Calculated properties

According to r²SCAN, MgCu4 (I4/m) has a worst-axis ρ_0λ of 7.85 ×10⁻¹⁶ Ω m².

At the r²SCAN level, Hf2CuSb3 (P-4m2) shows a worst-axis ρ_0λ of 38.1 ×10⁻¹⁶ Ω m².

At the r²SCAN level, Mg3Cu4Ge4 (Immm) shows a worst-axis ρ_0λ of 20.6 ×10⁻¹⁶ Ω m².

At the r²SCAN level, Sc2AuGe (P21/m) shows a worst-axis ρ_0λ of 35.5 ×10⁻¹⁶ Ω m².